[r2SCAN+rVV10] TiN(001) deposited on TaN(10−11) (ε-TaN type): ideal work of separation = 2.57 J/m², work of adhesion (capped at twice the metal surface energy) = 2.57 J/m², contact angle (CA) = 64 °, equilibrium interfacial distance d_0 = 1.77 Å
[r2SCAN+U] YNi2SbO6 (R3): distance between the nearest antimony and oxygen atoms = 1.98 Å, distance between the nearest nickel and oxygen atoms = 2.03 Å, distance between the nearest yttrium and oxygen atoms = 2.19 Å
[r2SCAN] TaS (tantalum monosulfide) (P-6m2): density ρ = 11.53 g/cm3, E_compound − E_competing phases = 247 meV/atom, E_coh = 6.26 eV/atom, Fermi-level density of states = 0.58 per eV per atom [measured: TaS (phase not stated): density 9.2 g/cm³]
[r2SCAN] Ta2MoRh (Fm-3m): unscreened free-carrier plasma energy ħω_p = 5.31 eV, solar energy absorption of an opaque layer = 41 %, fraction of daylight transmitted by a 10-nm-thick film = 11 %, average interband ε₂ between 800 and 2500 nm = 22
[PBEsol+DMFT] CaFeIrP2 (100) surface (I-4m2), 3.9 Å film (remark: doubtful: the cells may differ in a second way, such as a distortion that only some of them made, so their differences needn't come from the stated change): max. long-lived d moment (PM state) = 1.745 μ_B, largest instantaneous d-shell magnetic moment = 2.195 μ_B, quasiparticle mass enhancement factor m*/m_b = 4.217
[r2SCAN] CaMnSn (P4/nmm): average QTAIM atomic volume of Ca = 15.7 Å³, average QTAIM atomic volume of Mn = 17.6 Å³, average QTAIM atomic volume of Sn = 42.2 Å³
[HSE06] HfNb2VC4 (100) surface (I4/mmm), 4.4 Å film (remark: doubtful: it includes the strain energy of another functional's geometry): surface energy σ = 1.63 J/m²
[r2SCAN] Li2AcAlS4 (I-42m): 58.4 nm reflectivity calculated with time-dependent DFT = 8 %, 30.4 nm reflectivity calculated with time-dependent DFT = 0.26 %, TDDFT absorption depth at 58.4 nm = 13.4 nm, TDDFT absorption depth at 30.4 nm = 184.9 nm
[Boltzmann equation in PET-MAD, on a structure that the potential relaxed and DFT didn't] SrTiTeO6 (P312), temperature: 300: κ_C/(κ_P + κ_C) at 300 K (phonon BTE, ML potential) = 3.00 %, Γ_4ph/Γ_total of heat-carrying modes (300 K, BTE, ML potential) = 4.0 %, cutoff MFP giving half of the total lattice thermal conductivity at 300 K by the BTE with a machine-learned force field = 27.1 nm, lattice thermal conductivity κ_a at 300 K (Boltzmann transport, ML potential) = 7.15 W/(m·K), phononic thermal conductivity κ_ph parallel to the crystallographic b axis at 300 K from the BTE with a machine learning potential (MLP) = 7.15 W/(m·K), c-axis κ_lat at 300 K from Boltzmann transport with a machine-learned force field = 3.92 W/(m·K)
[PBEsol] ScTi4Co3Pd12 (R3m), (01-12) surface: surface energy σ = 2.06 J/m²
[HSE06] SbBO4 (I41/amd), temperature: 300: κ_L along the highest-κ_L direction (BTE, HSE06, 300 K) = 28.58 W/(m·K), κ_L,avg (300 K, isotopically pure, BTE, HSE06) = 24.28 W/(m·K), relative contribution of four-phonon processes to the scattering of heat-carrying modes at 300 K, from the Boltzmann transport equation with HSE06 = 2.6 %, cutoff MFP giving half of the total lattice thermal conductivity at 300 K by the BTE with the HSE06 hybrid functional = 66.7 nm, BTE-calculated a-axis lattice thermal conductivity κ_L at T = 300 K at the HSE06 level = 21.82 W/(m·K), κ_lat along the b axis at 300 K from the phonon Boltzmann equation in HSE06 = 21.82 W/(m·K)
[HSE06] Sr4PbCeO8 (P2/m): calculated minimum direct band gap = 3.27 eV, calculated E_g (with SOC) = 3.06 eV, calculated minimum vertical band gap in the presence of SOC = 3.27 eV